Calculated properties

According to r2SCAN + SOC, arsenopyrite-type IrN₂ (remark: The undoped crystal's own electrons and holes change the coefficient by 10 μV/K or more up to 10¹⁹ per cm³ at 600 K and up to 10²⁰ at 900 K, and the second set's often at heavier doping and lower temperature too. Those values hang on the gap, and on giving electrons and holes the same relaxation time. r2SCAN usually makes a gap too narrow. HSE06 gives these bands a gap of 1.10 eV) has a 300 K thermoelectric power (TEP) without doping of 402 uV/K, a 600 K thermoelectric power (TEP) without doping of 258 uV/K and a 900 K thermoelectric power (TEP) without doping of 197 uV/K. At the r2SCAN + SOC level, Sr3Mo2N6 in Imm2 (remark: The undoped crystal's own electrons and holes change the coefficient by 10 μV/K or more up to 10¹⁸ per cm³ at 900 K, and the second set's often at heavier doping and lower temperature too. Those values hang on the gap, and on giving electrons and holes the same relaxation time. r2SCAN usually makes a gap too narrow. HSE06 gives these bands a gap of 2.00 eV) shows a 900 K thermoelectric power (TEP) without doping of -458 uV/K. According to r2SCAN + SOC, SrGaAsO in #186 has a 900 K thermoelectric power (TEP) without doping of -620 uV/K. According to r2SCAN + SOC, LaGaOSe₂ in #29 has a 900 K thermoelectric power (TEP) without doping of 200 uV/K.